DFT results

| Compound | Symmetry | System | Theory | Remark | Result |
|---|---|---|---|---|---|
| ZrFeBi | F-43m | j: 0.41, double counting: fixed, bands: pbesol, kelvin: 600 | PBEsol+DMFT at 600 K with J = 0.41 eV and a fixed double counting, paramagnetic | - | charge gap of the paramagnetic DMFT solution 0.0 eV; DMFT mass enhancement 1/Z 1.70; γ_DMFT per f.u. 25.3 mJ/(mol K²); DMFT long-time local moment along one axis in the paramagnetic state, maximum over sites 0.72 Bohr magnetons; largest unscreened (instantaneous) local moment along one axis within DMFT 1.68 Bohr magnetons |
| IrCo2AgAl4 | R-3m | - | MACE-MPA-0 (machine-learned potential) | - | incompressibility 163 GPa |
| amorphous indium-arsenic-sulfur (17 at.% In, 22 at.% As and 61 at.% S) | - | - | r²SCAN+rVV10 | a learned potential made the glass | mass density (ρ) 3.678 g cm⁻³; Young's modulus E 25.7 GPa; average coordination number Z 3.01; average bond distance 2.446 angstrom; energy of formation ΔEf -0.292 eV/atom |
| Ag2BrF2 | Immm | - | DFT (r2SCAN) | - | Vzz at the F nucleus 3.01 ×10²¹ V/m²; asymmetry parameter η of the F EFG tensor 0.29 |
| CsZrF5 | P4/mmm | - | DFT (r2SCAN) | - | nearest-neighbour Zr–F distance 1.98 angstrom; nearest-neighbour Cs–F distance 3.10 angstrom |
| Fe3(PO4)4 | P2_1/c | - | r²SCAN+U | - | calculated energy gap Eg in the insulating spin channel 2.61 eV |
| ferroelectric lithium niobate | R3c | hydrogen on the oxygen site | hybrid DFT (HSE06) | further charges may be stable | zero-phonon line for hole capture in charge state 0 4.14 eV; E_rel (h⁺ capture at q = 0) 0.98 eV; ⟨ħω⟩ (h⁺ capture, initial q = 0) 90 meV; lower-bound Huang-Rhys factor for capture of a hole by the defect with charge 0 10.9; classical barrier ΔEb for non-radiative hole capture in the 0 charge state 2.57 eV; PL peak position for radiative hole capture by the 0 charge state 3.17 eV |
| Ir2Co5 | R-3m | (11-20) surface, 5.2 Å film | optB88-vdW | - | density of states within about 0.2 eV of the Fermi energy 1.414 states/eV per atom; spin polarisation of the electronic states near the Fermi level -22.90 %; maximum local spin moment 1.833 Bohr magnetons |
| SnO(001) on BaAu2P4(001) | - | - | r²SCAN+rVV10 | - | shortest interatomic distance across the interface 2.49 angstrom |
| Mg4CuAg3Sb4 | P-43m | - | hybrid DFT (HSE06) | - | density of states within about 0.4 eV of the Fermi energy 0.099 states/eV per atom |
| Cs2CuF6 (101) surface | I4/mmm | outermost layer Cs, subsurface 3 F, from the bulk band edges | hybrid DFT (HSE06) | - | valence band maximum below the vacuum level 8.64 eV |
| SrCu2GeS4 | I-42m | - | DFT (r2SCAN) | - | incompressibility 61 GPa |